Calculated properties

- Ca3Ga2GeSi in Imm2: DFT-r2SCAN unscreened plasma energy of free electrons 2.73 eV, least unscreened plasma energy over polarisations 1.26 eV, lowest plasmon 0.75 eV, interband onset 0.68 eV, width of clear window above plasmon 0.00 eV, sunlight absorbed by an opaque piece 58 %
- Ba2O4V in Pnma: DFT-HSE06 calculated band gap 2.5 eV
- CuZn5 in R32: optB88-vdW (remark: without LO-TO splitting) highest zone-center phonon frequency 298 cm⁻¹
- MgCo5(P2O7)4 in P1: r2SCAN+U electrons per atom (filled shells, Co 3d) 6.9, band centre from the valence band top (filled shells, Co 3d) -4.78 eV, electrons per atom (filled shells, P 3p) 1.1, band centre from the valence band top (filled shells, P 3p) -6.06 eV, electrons per atom (filled shells, O 2p) 5.0, band centre from the valence band top (filled shells, O 2p) -3.70 eV